DFT results

When Ba9Ta2N12 [P-1, No. 2] is calculated with r²SCAN, the hole mass (at 14° from [10−1]) is 6.5 m_e, the hole mass (at 18° from [1−11]) is 13 m_e and the hole mass (at 13° from b) is 21 m_e.